First-principles data

With optPBE-vdW, we obtain for WAlS$_{4}$ in Cmmm a unit-cell volume (Z = 2) of 233.8 Å³.
Calculations on Cd$_{6}$Se$_{5}$Te in P$\bar{3}$m1 with PET-OMAD-S (machine-learned potential) yield a unit cell volume of 276.9 Å³ and a number of formula units Z of 1.
With PBE, we obtain for alpha-BiB$_{3}$O$_{6}$ (remark: it relaxed far from the starting structure) a cell volume V (Z = 2) of 248.4 Å³.
With r²SCAN, we obtain for TaRu in P4/mmm a unit cell volume of 31.57 Å³ and a number of atoms in the cell of 2.
With HISS, we obtain for Mg$_{2}$Sc$_{2}$MoWO$_{8}$ in C2/m (remark: not the ground state) a cell volume V (28 atoms) of 327.4 Å³ and a volume per atom of 11.69 Å³.
Calculations on Co2InTb in Pmma with r²SCAN yield a unit cell volume of 145.2 Å³ and a number of formula units Z of 2.
Calculations on PbSnSSe in R3m with LDA yield a volume of the unit cell (hexagonal axes) of 308.1 Å³ and a number of atoms in the cell of 12.
Calculations on KCoS$_{2}$ in R3m with mBEEF yield a conventional cell volume (hexagonal axes) of 223.2 Å³ and a number of formula units Z of 3.
With PET-OMat-S (machine-learned potential), we obtain for Zn3SSeTe in P3m1 a cell volume V (6 atoms) of 146.3 Å³.
Calculations on 4H-ZnS in P63mc with r²SCAN yield a volume of the unit cell (Z = 4) of 156.6 Å³.
With PBEsol, we obtain for Hf$_{2}$Fe$_{2}$Ir$_{4}$CoNi$_{3}$Ga$_{4}$ in Fmm2 a conventional cell volume of 857.7 Å³ and a number of atoms in the cell of 64.
Calculations on RbHS in R3m with PET-OMAD-S (machine-learned potential) yield a cell volume V (hexagonal axes) of 230.9 Å³ and a number of formula units Z of 3.